Computed values

CsBeF3 [No. 62] by r²SCAN => conventional cell volume (20 atoms) 365.2 Å³